Computed values

Crystal & Space group & Theory & Unit cell volume [Å³] & Number of formula units Z \\
\hline
Ho2CdS4 & Fd-3m & r2SCAN+rVV10 & 1385 & 8 \\